B3LYP run on delta′-LiAl3 finished: unit-cell volume = 66.56 Å³, number of atoms in the cell = 4
r2SCAN meta-GGA run on Ba4GaGe3 (space group Pmm2) finished: unit cell volume (8 atoms) = 269.7 Å³
DFT-LDA run on ordered Sc0.5Al0.5N (space group P4/mmm) finished: conventional cell volume (4 atoms) = 38.91 Å³
r²SCAN+rVV10 run on francium yttrium bromide Fr2YBr5 (space group P4/mmm) finished: conventional cell volume = 343.3 Å³, number of atoms in the cell = 8, volume per atom = 42.91 Å³